{"formula": "AlBCu2S4(110) surface", "sg": "I-4, No. 82", "case": "CuBS2 termination above S, from the bulk band edges", "xc": "HSE06 hybrid DFT", "surface ionization energy [eV]": 6.24}
{"formula": "Fm-3m ScN(100) on Pmc21 AlGaN2(010) [wurtzite (10-10)]", "xc": "r2SCAN+rVV10", "work of separation [J/m²]": 1.22, "shortest distance across [Å]": 2.13, "interface dipole [eV]": -1.16}
{"formula": "Pd3InAl", "sg": "P21/m", "xc": "r2SCAN meta-GGA", "electrons per atom (filled shells, Al 3p)": 1.9, "band centre from the Fermi level (filled shells, Al 3p) [eV]": -3.73}
{"formula": "LaPdSb3", "sg": "Pbcm, No. 57", "xc": "r2SCAN+rVV10", "reflectance (450 nm) [%]": 50, "reflectance (550 nm) [%]": 52, "reflectance (633 nm) [%]": 54, "reflectance (650 nm) [%]": 55}